DFT results

According to DFT-r2SCAN, RhV₁₂Si₃ (Pmmm, No. 47) has a worst-axis ρ0λ of 18.9 ×10⁻¹⁶ Ω m².
At the PET-OMat-S (machine-learned potential) level, SnSc₃ (P6₃/mmc, No. 194) shows a frequency of the lowest Γ-point optical mode (negative values denote imaginary frequencies) of 101.9 cm-1.
At the DFT-r2SCAN level, the (11-1) surface of Mg3ZnO4 (Cm) (ending in MgZnO2 over Mg2O2, from the bulk band edges) shows a surface ionization potential of 6.16 eV.
At the DFT-r2SCAN level, Co₆Mn₅Ge (Immm, No. 71) shows a μ_0M_s of 1.78 T and a spin polarization at EF of 99 %.
At the DFT-r2SCAN level, SrPd2As2 (P4/nmm) shows a bulk modulus B0 of 96 GPa.
At the r2SCAN+SOC level, holes in Na₂GeTeO₆ (P-31c, No. 163) (remark: The holes are so heavy that they may hop rather than move in bands, which the calculation assumes) shows a S at carrier concentration 1e+18 cm⁻³ and T = 300 K of 876 μV K⁻¹, a S at carrier concentration 1e+19 cm⁻³ and T = 300 K of 678 μV K⁻¹, a S at carrier concentration 1e+20 cm⁻³ and T = 300 K of 480 μV K⁻¹ and a S at carrier concentration 1e+21 cm⁻³ and T = 300 K of 281 μV K⁻¹.
According to PET-OMat-S (machine-learned potential), CuTiB (Cmcm, No. 63) has a frequency of the lowest Γ-point optical mode (negative values denote imaginary frequencies) of 179.3 cm-1.
At the r2SCAN+rVV10 with HSE06 band edges level, Pt(111) on fluorite-type CeO₂(111) shows an n-type SBH of 0.950 eV.
At the HSE06+D3 level, TaTl₃Se₂S₂ (Fmm2, No. 42) shows a theoretical band-gap energy of 2.39 eV.
According to r2SCAN+rVV10, K6WP4 (P63mc) has a mean Bader charge on potassium atoms of 0.76 e, a mean Bader charge on tungsten atoms of 1.11 e and a mean Bader charge on phosphorus atoms of -1.42 e.
At the HISS level, Ga2NP (R3m) (+1.5% biaxial strain in the (0001) plane) shows an atomic volume of 15.7 Å³/atom.
At the DFT-r2SCAN level, PdCu₂Si (Cmcm, No. 63) shows a density of states at the Fermi level of 0.26 per eV per atom.
At the PBE0 level, BaSb₂O₆ (P-31m, No. 162) shows a net spin moment of 0.00 μB/atom.
At the r2SCAN+rVV10 level, double perovskite YSr₂SbO₆ shows a net spin moment of 0.00 μB/atom.
At the DFT-r2SCAN level, Zn₆Au₃Ag₂ (Cmmm, No. 65) shows a formation energy per atom of -0.07 eV atom⁻¹.
At the DFT-r2SCAN level, Mg8RhAg2 (Immm) shows a principal component of the electric field gradient at the rhodium site of 2.44 ×10²¹ V/m², an EFG asymmetry parameter η at the Rh site of 0.60, a principal component of the electric field gradient at the silver site of -1.37 ×10²¹ V/m² and an EFG asymmetry parameter η at the Ag site of 0.64.